Simulation summary

W4Ni3 (space group P6/mmm, hexagonal) by DFT (LDA) => volume 13.0 Å³ per atom
Ca2LaPd4Ga2 (space group C2/m) by DFT-r2SCAN => electrons per atom (filled shells, Ga 4s) 1.3, band centre from the Fermi level (filled shells, Ga 4s) -6.56 eV, electrons per atom (filled shells, Ga 4p) 2.4, band centre from the Fermi level (filled shells, Ga 4p) -2.62 eV
CuGa3P2Se2 (space group P-4m2, tetragonal) by DFT-HSE06 => calculated least direct gap 1.55 eV, calculated band gap with spin-orbit coupling 1.50 eV, density 4.81 g/cm³, energy above competing phases 9 meV/atom
NaVSi2O6 (space group C2/c, monoclinic) by optB86b-vdW => spin moment of V 1.49 μB
Ba3Ge6O12N2 (space group P-3), holes by r2SCAN + spin-orbit coupling => Seebeck coefficient at 300 K (doping 1e+18 per cm³) 689 μV/K, Seebeck coefficient at 300 K (doping 1e+19 per cm³) 491 μV/K, Seebeck coefficient at 300 K (doping 1e+20 per cm³) 300 μV/K, Seebeck coefficient at 300 K (doping 1e+21 per cm³) 132 μV/K
Pt4Sn5 (space group P6_3/mmc, hexagonal) by DFT-r2SCAN => mean Bader charge (Pt) -1.03 e, mean Bader charge (Sn) 0.82 e
calcium pyrotantalate (Ca2Ta2O7) (space group C2/m, monoclinic) by DFT-r2SCAN (remark: without LO-TO splitting) => top optical phonon 905 cm⁻¹
NbCoRuZn(1 1 1) (space group F-43m, cubic), top layer a half layer of Co, then Zn by DFT-r2SCAN => work function 4.41 eV